Simulation summary

K3HgInTeS3 in P21/c, Te vacancy by the study of a defect (r2SCAN, against HSE06's band edges) -> defect formation energy at mid-gap under the most favorable growth conditions 0.72 eV
ordered BeGe$_{0.5}$Si$_{0.5}$N$_{2}$ in I$\bar{4}$, Pd$_{\mathrm{Ge}}$ by the study of a defect (r2SCAN, against HSE06's band edges) -> defect formation energy at mid-gap under the most favorable growth conditions 6.65 eV
Y3InO6 in R-3, interstitial Al by the study of a defect (r2SCAN, against HSE06's band edges) -> defect formation energy at mid-gap under the most favorable growth conditions 2.87 eV, formation energy of the interstitial with the Fermi level at midgap, referenced to the pure element -1.05 eV
bismuth scandate in C2/c, H$_{\mathrm{i}}$ by the study of a defect (r2SCAN, against HSE06's band edges) -> defect formation energy at mid-gap under the most favorable growth conditions 0.41 eV
MgF2 in Pbcn, interstitial Be by the study of a defect (r2SCAN, against HSE06's band edges) -> defect formation energy at mid-gap under the most favorable growth conditions -0.82 eV, formation energy of the interstitial with the Fermi level at midgap, referenced to the pure element -0.82 eV
ordered Al$_{2}$CSe$_{0.5}$S$_{0.5}$ in I$\bar{4}$, Sb$_{\mathrm{Se}}$ by the study of a defect (r2SCAN, against HSE06's band edges) -> defect formation energy at mid-gap under the most favorable growth conditions 2.56 eV
ZrO2 in P42/nmc, interstitial Be by the study of a defect (r2SCAN, against HSE06's band edges, with one trapped carrier's self-interaction removed) -> defect formation energy at mid-gap under the most favorable growth conditions -1.19 eV, formation energy of the interstitial with the Fermi level at midgap, referenced to the pure element -1.81 eV
ordered Ba$_{0.75}$Sr$_{0.25}$TiO$_{3}$ in I4mm, substitutional vanadium on the titanium site by the study of a defect (r2SCAN, against HSE06's band edges) -> defect formation energy at mid-gap under the most favorable growth conditions -0.18 eV
TiGeO$_{4}$ in Cmmm, Au$_{\mathrm{Ti}}$ by the study of a defect (r2SCAN, against HSE06's band edges) -> defect formation energy at mid-gap under the most favorable growth conditions 3.31 eV
Cu$_{2}$ZnSiTeSe$_{3}$ in Cm, Ni$_{\mathrm{Cu}}$ by the study of a defect (r2SCAN, against HSE06's band edges) -> defect formation energy at mid-gap under the most favorable growth conditions 1.08 eV
aluminum monotelluride in P6$_{3}$/mmc, H$_{\mathrm{i}}$ by the study of a defect (r2SCAN+rVV10, against HSE06's band edges) -> defect formation energy at mid-gap under the most favorable growth conditions 1.25 eV
Ca$_{4}$GeN$_{4}$ in P2$_{1}$/c, Ni$_{\mathrm{i}}$ by the study of a defect (r2SCAN, against HSE06's band edges) -> defect formation energy at mid-gap under the most favorable growth conditions 1.80 eV, formation energy of the interstitial with the Fermi level at midgap, referenced to the pure element 1.55 eV
Y3BiO6 in R-3, Pd on Bi's site by the study of a defect (r2SCAN, against HSE06's band edges) -> defect formation energy at mid-gap under the most favorable growth conditions -0.38 eV
TeSe$_{6}$Cl$_{2}$ in C2/c, Sb$_{\mathrm{Te}}$ by the study of a defect (r2SCAN+rVV10, against HSE06's band edges) -> defect formation energy at mid-gap under the most favorable growth conditions 0.85 eV
ordered Hf$_{0.5}$Zr$_{0.5}$O$_{2}$ in P2$_{1}$, Ag$_{\mathrm{i}}$ by the study of a defect (r2SCAN, against HSE06's band edges) -> defect formation energy at mid-gap under the most favorable growth conditions 5.68 eV, mid-gap formation enthalpy ΔH$_{f}$ of the Ag interstitial (Δμ_Ag = 0 relative to the element) 5.68 eV
Bi4GeS7 in P-3m1, interstitial H by the study of a defect (r2SCAN+rVV10, against HSE06's band edges) -> defect formation energy at mid-gap under the most favorable growth conditions 0.74 eV